Within PET-MAD-S 1.6 (machine-learned potential), Rb2CaZnF6 (space group P4/mmm) is found to have a unit cell volume (Z = 1) of 157.9 Å³. Within r²SCAN, Ta3W2Cu (space group P4/mmm, no. 123) is found to have a cell volume V (Z = 1) of 97.45 Å³ and a volume per atom of 16.24 Å³. Ca2SrIrO6 (space group Fm-3m, no. 225) was studied in GGA-PBEsol, where its unit cell volume equals 584.9 Å³ and its number of formula units Z equals 4. Ga3B5P6O24(PO4)2 (space group P-4, no. 81) was studied in r²SCAN, where its unit cell volume (48 atoms) equals 563.0 Å³. Within PET-MAD-S 1.6+D3(BJ) (machine-learned potential), Bi2Sb2Se3Te2S (space group Cm, no. 8) is found to have a unit-cell volume of 595.9 Å³ and a number of formula units Z of 2. MoSeTe (space group P-6m2, no. 187) was studied in optB88-vdW, where its conventional cell volume equals 142.9 Å³, its number of atoms in the cell equals 6 and its volume per atom equals 23.82 Å³. Within SevenNet-0+D3(BJ) (machine-learned potential), 2H-WSSe (space group P63mc) is found to have a volume of the conventional unit cell (6 atoms) of 111.2 Å³. AuPd4 (space group R-3m) was studied in GGA-PBEsol, where its conventional cell volume (hexagonal axes, Z = 3) equals 225.7 Å³ and its volume per atom equals 15.04 Å³. Within DFT-LDA, zinc-blende Si0.5Ge0.5 is found to have a cell volume of 164.7 Å³ and a number of atoms in the cell of 8. Within r²SCAN, Y3UN4 (space group I4/mmm, no. 139) is found to have a volume of the unit cell (16 atoms) of 234.7 Å³. Within PET-OMAD-S (machine-learned potential), titanium aluminide (space group P-6m2, no. 187) is found to have a unit cell volume of 32.07 Å³ and a number of atoms in the cell of 2. V3Mo2O12 (space group Pbcn) was studied in r²SCAN, where its conventional cell volume equals 1072 Å³ and its number of formula units Z equals 4. LaCu3Ru4O12 (space group Im-3, no. 204) was studied in r²SCAN, where its unit cell volume (Z = 2) equals 417.2 Å³. Within GGA-PBE, Cs2NaAlSb2 (space group Ibam, no. 72) is found to have a cell volume (Z = 4) of 922.3 Å³ and a volume per atom of 38.43 Å³. Within r²SCAN, AlB2P2Sb (space group P3m1, no. 156) is found to have a unit cell volume (Z = 1) of 100.9 Å³. Within r²SCAN, ordered LiTa0.5Nb0.5O2 (space group P-6m2, no. 187) is found to have a unit-cell volume (8 atoms) of 76.00 Å³. MnCoAs4 (space group P2/m) was studied in HSE (remark: doubtful), where its volume of the unit cell (6 atoms) equals 91.15 Å³ and its volume per atom equals 15.19 Å³. Within MACE-MPA-0 (machine-learned potential), ordered InAl0.5Ga0.5O3 (space group R3, no. 146) is found to have a volume of the conventional unit cell (hexagonal axes, 30 atoms) of 329.8 Å³ and a volume per atom of 10.99 Å³. Within r²SCAN, Sr3Cu3Zn8 (space group Immm, no. 71) is found to have a cell volume of 558.3 Å³ and a number of formula units Z of 2. V13S24 (space group C2/m, no. 12) was studied in r²SCAN, where its unit cell volume equals 1331 Å³ and its number of formula units Z equals 2. Within r²SCAN, Hf2ZrC3 (space group P21/m, no. 11) is found to have a unit cell volume (12 atoms) of 151.8 Å³ and a volume per atom of 12.65 Å³. Within r²SCAN, MgHfIr2 (space group Fm-3m) is found to have a unit-cell volume of 254.7 Å³ and a number of formula units Z of 4. MgZrPdCd (space group F-43m) was studied in WC, where its cell volume V equals 294.8 Å³ and its number of atoms in the cell equals 16. Within TM, Ba2As (space group Fm-3m, no. 225) is found to have a unit cell volume of 470.5 Å³ and a number of atoms in the cell of 12. Within GGA-PBEsol, Ca3W2As6 (space group I4/mmm) is found to have a unit cell volume (Z = 2) of 527.2 Å³. AlRh6Si4 (space group P-6m2) was studied in GGA-PBEsol, where its cell volume equals 151.1 Å³ and its number of formula units Z equals 1. Within PET-OMat-S (machine-learned potential), ordered Ga0.5Al0.5P (space group P3m1, no. 156) is found to have a unit cell volume (4 atoms) of 83.59 Å³. Within vdW-DF3-opt1, BaZrP2 (space group C2/m, no. 12) is found to have a conventional cell volume (8 atoms) of 194.0 Å³ and a volume per atom of 24.25 Å³. Within r2SCAN+SOC, Sc4Ti4SiGe3 (space group I4mm, no. 107) is found to have a cell volume of 441.6 Å³ and a number of formula units Z of 2. Ag2PbTe3 (space group Imm2, no. 44) was studied in GGA-PBEsol, where its volume of the unit cell (Z = 2) equals 400.6 Å³. Within HSE, strontium arsenate (space group R-3m, no. 166) is found to have a unit-cell volume (hexagonal axes) of 546.0 Å³, a number of formula units Z of 3 and a volume per atom of 14.00 Å³. V (space group Im-3m) was studied in revPBE, where its unit cell volume (2 atoms) equals 27.55 Å³.